According to r²SCAN+rVV10 with HSE06 band edges, monolayer WS2 on Pd(100) (remark: this method failed a lab check: a barrier's change between two contacts, against spectra) has an electron barrier of 1.083 eV and a hole barrier of 0.983 eV.
According to r²SCAN with HSE06 band edges, the interface between Li and AlSb(110) (remark: this method failed a lab check: a barrier's change between two contacts on one III–V crystal; this method failed a lab check: a barrier's change between two nitrides or other such compounds on Si or Ge) has an electron barrier of 0.22 eV and a hole barrier of 1.35 eV.
According to r²SCAN+rVV10 with HSE06 band edges, monolayer WSe2 on Sn(100) (remark: this method failed a lab check: a barrier's change between two contacts, against spectra) has an electron barrier of 0.868 eV and a hole barrier of 0.881 eV.
At the r²SCAN+rVV10 with HSE06 band edges level, Fm-3m Ir(111) on R-3m BaGeF6(11-20) (remark: this method failed a lab check: a barrier's change between two metals on one substrate) shows an electron barrier of 2.81 eV and a hole barrier of 5.75 eV.
At the r²SCAN+rVV10 with HSE06 band edges level, I4/mmm MoSi2(001) on F-43m ZnS(110) (remark: this method failed a lab check: a barrier's change between two metals on one substrate) shows an electron barrier of 1.36 eV and a hole barrier of 2.04 eV.
At the r²SCAN with HSE06 band edges level, the interface between Pd2Ge and AlGaAs2(110) (remark: this method failed a lab check: a barrier's change between two contacts on one III–V crystal; this method failed a lab check: a barrier's change between two nitrides or other such compounds on Si or Ge) shows an electron barrier of 0.934 eV and a hole barrier of 0.805 eV.
At the r²SCAN+rVV10 with HSE06 band edges level, P4/mmm Ba2Nb5O9(001) on Pm-3m BaZrO3(100) (remark: this method failed a lab check: a barrier's change between two metals on one substrate) shows an electron barrier of 1.31 eV and a hole barrier of 3.37 eV.
According to r²SCAN+rVV10 with HSE06 band edges, Cu2SiSe3(010) with a Sb(01-15) overlayer (remark: this method failed a lab check: a barrier's change between two metals on one substrate) has an electron barrier of 0.77 eV and a hole barrier of 0.64 eV.
At the r²SCAN with HSE06 band edges level, the interface between Sc and GaP(110) (remark: this method failed a lab check: a barrier's change between two contacts on one III–V crystal; this method failed a lab check: a barrier's change between two nitrides or other such compounds on Si or Ge) shows an electron barrier of 0.971 eV and a hole barrier of 1.26 eV.
According to r²SCAN+rVV10 with HSE06 band edges, SrSe(100) with an Ag(100) overlayer (remark: this method failed a lab check: a barrier's change between two metals on one substrate) has an electron barrier of 0.953 eV and a hole barrier of 1.99 eV.
According to r²SCAN+rVV10 with HSE06 band edges, cubic LaAlO3(110) with a NbIr(110) overlayer (remark: this method failed a lab check: a barrier's change between two metals on one substrate) has an electron barrier of 1.34 eV and a hole barrier of 3.52 eV.
At the r²SCAN with HSE06 band edges level, the interface between HfGa2 and AlN(0001) (remark: this method failed its lab check) shows an electron barrier of 2.62 eV and a hole barrier of 2.99 eV.
According to r²SCAN+rVV10 with HSE06 band edges, t-ZrO2(001) with a ZrB12(100) overlayer (remark: this method failed a lab check: a barrier's change between two metals on one substrate) has an electron barrier of 1.69 eV and a hole barrier of 4.00 eV.
According to r²SCAN+rVV10 with HSE06 band edges, the antifluorite-structured Li2O(111)–Mo(110) interface has an electron barrier of 4.49 eV.
According to r²SCAN with HSE06 band edges, the interface between Ni2Si and Si(100), with segregated Ga (remark: this method failed its lab check) has an electron barrier of 0.64 eV and a hole barrier of 0.48 eV.
At the r²SCAN+rVV10 with HSE06 band edges level, SrZnF4(001) with a Cu(100) overlayer (remark: this method failed a lab check: a barrier's change between two metals on one substrate) shows an electron barrier of 2.07 eV and a hole barrier of 5.58 eV.
According to r²SCAN+rVV10 with HSE06 band edges, Fm-3m Ir(100) on C2/m Ga2O3(100) (remark: this method failed a lab check: a barrier's change between two metals on one substrate) has an electron barrier of 0.78 eV and a hole barrier of 3.39 eV. When Ir on Ga2O3 (β) is measured, the Schottky barrier for electrons is 1.29 eV (n-type, e-beam evaporated contact, ideality factor 1.45, I-V).
According to r²SCAN+rVV10 with HSE06 band edges, CuInS2(110) with a Pd2B(010) overlayer (remark: this method failed a lab check: a barrier's change between two metals on one substrate) has an electron barrier of 0.50 eV and a hole barrier of 0.69 eV.
According to r²SCAN+rVV10 with HSE06 band edges, the X1 oxyorthosilicate-structured La2SiO5(100)–Cu(111) interface has an electron barrier of 2.79 eV.
According to r²SCAN with hybrid band edges, amorphous Y0.6Al0.4O1.29N0.14 on 4H-SiC (remark: a learned potential made the glass; this method failed a lab check: barrier for electrons) has an electron barrier of 0.412 eV.
At the r²SCAN+rVV10 with HSE06 band edges level, SrMg2N2(0001) with an YMg(111) overlayer (remark: this method failed a lab check: a barrier's change between two metals on one substrate) shows an electron barrier of 1.04 eV and a hole barrier of 1.91 eV.
At the r²SCAN with HSE06 band edges level, the interface between Pt2Sn3 and CdZnTe2(110) (remark: this method failed its lab check) shows an electron barrier of 0.77 eV and a hole barrier of 0.70 eV.
At the r²SCAN+rVV10 with HSE06 band edges level, Zr(0001) on YF3(111) (β-YF3 structure) shows an electron barrier of 2.92 eV.
At the r²SCAN+rVV10 with HSE06 band edges level, R-3m PdCoO2(01-12) on P42/nmc HfO2(100) (remark: this method failed a lab check: a barrier's change between two metals on one substrate) shows an electron barrier of 3.48 eV and a hole barrier of 2.83 eV.